Calculated properties

## Ti3Ni3GeSi2 (space group No. 189)
DFT (r2SCAN) results
unit cell volume: 119.1 Å³
number of atoms in the cell: 9
volume per atom: 13.23 Å³

## VCr3 (space group No. 225)
SevenNet-l3i5 (machine-learned potential) results
unit cell volume: 191.5 Å³
number of atoms in the cell: 16

## C6H8N2O2 (space group No. 14)
r2SCAN+D3(BJ) results
unit cell volume (36 atoms): 303.5 Å³

## BaSrPt (space group No. 107)
hybrid DFT (HSE06) results
cell volume V: 220.7 Å³
number of formula units Z: 2
volume per atom: 36.79 Å³